Computed values

At the PBEsol level, Al6AsP2Sb3 (space group Pmm2) shows a unit cell volume (Z = 1) of 299.8 Å³ and a volume per atom of 24.98 Å³.
At the rev-vdW-DF2 level, Pd2Se3 (space group Cmcm) shows a volume of the conventional unit cell of 454.3 Å³ and a number of atoms in the cell of 20.
According to LDA, RbScO2 (space group P6_3/mmc) has a conventional cell volume (Z = 2) of 111.2 Å³.
At the r2SCAN level, CoPt3O6 (space group Cmmm) shows a unit cell volume of 222.8 Å³ and a number of atoms in the cell of 20.